First-principles data

cubic Bi1 Co1 Th1 (space group F$\bar{4}$3m, cubic) by r2SCAN meta-GGA → unit cell volume (Z = 4) 287.3 Å³
tetragonal Ca1 Hf1 Ir1 (space group P4/nmm, tetragonal) by r2SCAN meta-GGA → unit cell volume (6 atoms) 146.5 Å³
Mg7In8CrF40 (space group P-1) by r2SCAN meta-GGA → unit cell volume (56 atoms) 738.1 Å³
tetragonal Be1 P2 Sn1 (space group I$\bar{4}$2d, tetragonal) by r2SCAN meta-GGA → unit cell volume (16 atoms) 318.0 Å³
Heusler Ni$_{2}$VGa by rev-vdW-DF2 → unit cell volume (16 atoms) 192.0 Å³
RbSrPO4 (space group P21/m) by r2SCAN meta-GGA → unit cell volume (14 atoms) 241.1 Å³, volume per atom 17.22 Å³
tetragonal Ni2 Rh1 Sn1 (space group P4/mmm, tetragonal) by PET-OMat-S (machine-learned potential) → unit cell volume (4 atoms) 55.52 Å³, volume per atom 13.88 Å³
monoclinic Ag1 Mn1 P2 S6 (space group C2, monoclinic) by r²SCAN+rVV10 → unit cell volume 411.8 Å³, number of atoms in the cell 20
tetragonal Co1 Mn1 Ni6 (space group P4/mmm, tetragonal) by DFT (PBE) → unit cell volume (Z = 1) 89.44 Å³
hexagonal Ag1 Al3 (space group P6$_{3}$/mmc, hexagonal) by DFT (PBEsol) → unit cell volume 142.6 Å³, number of atoms in the cell 8
orthorhombic As1 C3 Sc5 (space group Pbam, orthorhombic) by r2SCAN meta-GGA → unit cell volume 564.8 Å³, number of formula units Z 4
rhombohedral Nb3 O24 P6 W1 (space group R3, rhombohedral) by r²SCAN+rVV10 → unit cell volume (hexagonal axes) 1448 Å³, number of atoms in the cell 102, volume per atom 14.20 Å³
rhombohedral Ag1 B1 C4 N1 P3 (space group R3m, rhombohedral) by r2SCAN meta-GGA → unit cell volume (hexagonal axes) 740.8 Å³, number of atoms in the cell 30
K4SeS (space group R-3m) by r²SCAN+rVV10 → unit cell volume (hexagonal axes, 18 atoms) 631.1 Å³
rhombohedral Ag4 Pt1 (space group R$\bar{3}$m, rhombohedral) by DFT (PBEsol) → unit cell volume (hexagonal axes, 15 atoms) 242.3 Å³
tetragonal Pt5 Rh3 (space group I4/mmm, tetragonal) by DFT-LDA → unit cell volume (16 atoms) 227.7 Å³
tetragonal Cd1 Mg1 Te2 (space group P$\bar{4}$m2, tetragonal) by vdW-DF-cx → unit cell volume 272.8 Å³, number of formula units Z 2
tetragonal Ge2 Rh2 Sr1 (space group I4/mmm, tetragonal) by DFT (PBE) → unit cell volume 195.4 Å³, number of atoms in the cell 10, volume per atom 19.54 Å³
In2GaN2As (space group P3m1) by PET-OMat-S (machine-learned potential) → unit cell volume 219.9 Å³, number of formula units Z 2, volume per atom 18.33 Å³
trigonal C4 Mo1 Ti1 V2 (space group P3m1, trigonal) by r2SCAN meta-GGA → unit cell volume 76.00 Å³, number of formula units Z 1, volume per atom 9.500 Å³
tetragonal Pt6 Ta1 Zn1 (space group P4/mmm, tetragonal) by DFT (PBEsol) → unit cell volume 119.6 Å³, number of formula units Z 1
monoclinic Ca1 N8 Sr3 Zr4 (space group C2/m, monoclinic) by HSE06 hybrid DFT → unit cell volume (32 atoms) 452.4 Å³
Na8(NO3)6(O2) (space group R-3) by r²SCAN+rVV10 → unit cell volume (hexagonal axes) 1374 Å³, number of atoms in the cell 102, volume per atom 13.47 Å³
hexagonal As1 Pt1 Y1 (space group P6$_{3}$mc, hexagonal) by mBEEF → unit cell volume 120.3 Å³, number of formula units Z 2, volume per atom 20.05 Å³